r2SCAN + spin-orbit coupling gives Ag2BeGeSe4 (I-4) (remark: The undoped crystal's own electrons and holes change the coefficient by 10 μV/K or more up to 10¹⁸ per cm³ at 900 K, and the second set's often at heavier doping and lower temperature too. Those values hang on the gap, and on giving electrons and holes the same relaxation time. r2SCAN usually makes a gap too narrow. HSE06 gives these bands a gap of 1.63 eV) an intrinsic S<sub>aa</sub>(600 K) of -639 μV/K, an intrinsic S<sub>aa</sub>(900 K) of -428 μV/K, a S<sub>c</sub> (undoped, 600 K) of -647 μV/K and a S<sub>c</sub> (undoped, 900 K) of -455 μV/K.
r2SCAN+rVV10 gives HoO<sub>2</sub>H<sub>2</sub>Cl (P2<sub>1</sub>/m) (absolute temperature 300 K) a phonon thermal conductivity along the a axis of 5.0 W/(m·K), a κ<sub>lat</sub> (b axis) of 7.9 W/(m·K) and a LTC along the c-axis of 3.5 W/(m·K).
r2SCAN predicts that LaRhSi (P4/nmm) has a ρλ product along the least favorable axis of 138 ×10⁻¹⁶ Ω m².
r2SCAN gives NaBrO₄·H₂O (#15) a B/G of 2.05, a speed of sound (longitudinal) of 3.29 km s⁻¹, a transverse speed of sound of 1.79 km s⁻¹, a v<sub>m</sub> of 1.99 km s⁻¹, a Debye temperature (Θ<sub>D</sub>) of 253 K and a κ<sub>min</sub> of 0.69 W/(m·K).
r2SCAN gives Ge on Zr's site in monoclinic ZrO2 (P21/c) a metastable (0/−1) thermodynamic transition level above the valence band edge of 3.24 eV and a metastable (−1/−2) thermodynamic transition level above the valence band edge of 2.84 eV.
r2SCAN+U+rVV10 shifted to the HSE06 gap gives ZrFeCl<sub>6</sub> (C2/c) a n(589 nm) at 13° from c of 1.96, a n(589 nm) at 13° from the a axis of 2.01 and a refractive index n along [010] at λ = 589 nm of 2.02.
TASK predicts that double perovskite PtNiLa<sub>2</sub>O<sub>6</sub> has a max. atomic spin moment m<sub>s</sub> of 1.623 μB.
r2SCAN predicts that MgHf6In (P4/mmm) has a real part ε<sub>1</sub> of the complex permittivity for 633 nm light of -3.1 and an imaginary part of the dielectric function at 633 nm of 23.
r2SCAN gives amorphous Co66B24W10 (remark: a learned potential made the glass) a density (d) of 9.916 g/cm³, a mean coordination number ⟨r⟩ of 11.915, an average distance between bonded atoms of 2.419 Å and a formation energy relative to the pure elements of 0.059 eV/atom.
r2SCAN+U gives TiMoF6 (C2/m) an effective hole mass parallel to b of 8.9 m0 and an out-of-plane hole effective mass (⊥ ab) of 9.2 m0.
r2SCAN predicts that Zn<sub>2</sub>Au<sub>10</sub>Sr (Fmmm) has an interband ε<sub>2</sub> at 3 eV of 6.3 and an interband ε<sub>2</sub> at 5 eV of 5.1.
r2SCAN gives Be<sub>2</sub>MgBaF<sub>8</sub> (C2/m) a 5p-projected electron count per Ba site in the occupied bands of 5.9, an occupied Ba 5p band centre relative to the VBM of -8.78 eV, a 2p-projected electron count per F site in the occupied bands of 5.7 and an occupied F 2p band centre relative to the VBM of -1.69 eV.
r2SCAN gives GdBaCl<sub>5</sub> (C2/c) a theoretical density of 4.28 g/cm³, an E<sub>compound</sub> − E<sub>competing</sub> phases of 1 meV/atom and a cohesive energy (E<sub>coh</sub>) of 4.54 eV/atom.
r2SCAN gives RuBiS (P2<sub>1</sub>/c) an incompressibility of 126 GPa.
r2SCAN predicts that CeBiNpN2 (I4mm) has a volume per atom of 21 Å3/atom.
PBEsol predicts that PbCd<sub>4</sub>S<sub>3</sub>Te<sub>2</sub> (Cm) has a formation energy of -0.4 eV/atom.
r2SCAN gives SnZr<sub>3</sub>O<sub>8</sub> (P-43m) (absolute temperature 600 K) a third-order force as a percentage of the second-order force for classical thermal displacements of 17, a 100 × τ<sub>4ph</sub>⁻¹/τ<sub>total</sub>⁻¹ for heat-carrying modes of 23 and a coherence contribution to lattice thermal conductivity in percent of 39.
r2SCAN predicts that Y2PdAg (Amm2) has a lowest zone-centre optic mode frequency (negative when imaginary) of 87.06 cm⁻¹.
r2SCAN gives In<sub>2</sub>PdSc (I4/mmm) (remark: metallic, and in good metals electrons carry most of the heat) a B/G of 2.97, a speed of sound (longitudinal) of 3.94 km s⁻¹, a transverse speed of sound of 1.90 km s⁻¹, a v<sub>m</sub> of 2.14 km s⁻¹, a Debye temperature (Θ<sub>D</sub>) of 234 K and a κ<sub>min</sub> of 0.58 W/(m·K).
r2SCAN+rVV10 predicts that Sc<sub>3</sub>BiTe<sub>2</sub> (I4/mmm) has an interband ε<sub>2</sub> at 0.5 eV of 8.0, an interband ε<sub>2</sub> at 0.75 eV of 5.0, an interband ε<sub>2</sub> at 1 eV of 5.3, an interband ε<sub>2</sub> at 1.25 eV of 6.5, an interband ε<sub>2</sub> at 1.5 eV of 7.4 and an interband ε<sub>2</sub> at 2 eV of 7.3.
Experimentally, HgSe (F-43m) has a formation enthalpy of -43.3 kJ/mol. PET-OMat-S (machine-learned potential) predicts that rock salt HgSe (Fm-3m) (initial structure: I4/mmm) has a formation energy of 0.0 eV/atom.
r2SCAN+U gives K4NaPu3O12 (C2/m) a total spin magnetization with SOC of 2.74 μB per formula unit.
r2SCAN predicts that Sn<sub>6</sub>NiSc<sub>2</sub> (Cmmm) has a spectral width of the hyperbolic regime of 0.00 eV and an absorptive part ε<sub>2</sub> of the interband dielectric function averaged from 800 to 2500 nm of 44.
r2SCAN+U predicts that NpTlRb<sub>2</sub>F<sub>8</sub> (I-4m2) has an E<sub>hull</sub> of 61 meV/atom and a theoretical density of 5.55 g/cm³.